Calculations on SrRhZn11 (space group C2/m) with DFT-r2SCAN yield a unit cell volume of 412.4 Å³ and a number of atoms in the cell of 26. With DFT-PBEsol, we obtain for Cu1 Fe1 Zr3 (space group No. 12) a unit cell volume (Z = 4) of 356.8 Å³. With SevenNet-0 (machine-learned potential), we obtain for double perovskite LiLa$_2$OsO$_6$ a unit cell volume (20 atoms) of 257.1 Å³. Calculations on cinnabar HgTe (space group No. 152) with DFT-PBEsol yield a volume of the unit cell of 179.2 Å³, a number of formula units Z of 3 and a volume per atom of 29.86 Å³.